Calculated properties

HISS predicts that TaCo (Pm-3m) (remark: not the ground state) has a magnetic moment of 1.0 μB per atom.

PBEsol predicts that MnNi4 (Immm, no. 71) has a magnetic moment of 1.0 μB per atom. When Ni0.8Mn0.2 (alloy) is measured, the saturation moment per atom is 0.43 μB (96 K, at elevated temperature, not extrapolated to 0 K, magnetization).

BLYP+U predicts that the (001) surface of NdP (Fm-3m) (8.7 Å film) (remark: doubtful: the run may have ended in a false, metastable or unconverged electronic or spin state) has a magnetic moment of 1.6 μB per atom.

r2SCAN gives Zr6CuAu2 (I4/mmm, no. 139) a magnetic moment of 0.0 μB per atom.

r2SCAN+U predicts that Sr2LuWO6 (C2/m, no. 12) has a magnetic moment of 0.0 μB per atom.

r2SCAN predicts that NiAg2CuO4 (P2/m) (-0.5% biaxial strain in the (001) plane) has a magnetic moment of 0.3 μB per atom.

r2SCAN predicts that Y3ScMg (C2/m, no. 12) has a magnetic moment of 0.0 μB per atom.

r2SCAN gives AgBiVO5 (P-1, no. 2) a magnetic moment of 0.0 μB per atom.

HSEsol gives Hg3Ga2S2Cl4 (C2/m, no. 12) a magnetic moment of 0.0 μB per atom.

r2SCAN gives ScZrFeNi (F-43m, no. 216) a magnetic moment of 0.3 μB per atom.

r2SCAN+U gives Ni2Sc2O7 (Fd-3m) a magnetic moment of 0.0 μB per atom.

r2SCAN predicts that Pd14AgAl (Amm2, no. 38) has a magnetic moment of 0.2 μB per atom.

r2SCAN predicts that Ti2CoMg (F-43m, no. 216) (at the lattice parameters of Mn2CoMg) (remark: doubtful) has a magnetic moment of 0.4 μB per atom.

r2SCAN predicts that TlPuO3(SeO3) (P1, no. 1) has a magnetic moment of 0.1 μB per atom.

r2SCANh predicts that MgZnTi2O6 (R3) has a magnetic moment of 0.0 μB per atom.

r2SCAN predicts that Li3Sc3TcO8 (R-3m, no. 166) has a magnetic moment of 0.0 μB per atom.

r2SCAN+U gives Rb2Cu3CoF12 (C2/m, no. 12) a magnetic moment of 0.1 μB per atom.

HSE06 gives FeTl3 (P4_2/mnm, no. 136) a magnetic moment of 0.7 μB per atom.

r2SCAN predicts that La5Sc (R32) has a magnetic moment of 0.0 μB per atom.

r2SCAN+rVV10 gives UHBr2 (P63/mmc) a magnetic moment of 0.0 μB per atom.

r2SCAN gives La3YMg (C2/m, no. 12) a magnetic moment of 0.0 μB per atom.

r2SCAN+rVV10 predicts that Zn3Sb2O8 (P21/c) has a magnetic moment of 0.0 μB per atom.

PBEsol predicts that Rb4Mo14N21 (P-6) has a magnetic moment of 0.0 μB per atom.

r2SCAN+rVV10 gives Cs2SbCl4F2 (P-1) a magnetic moment of 0.0 μB per atom.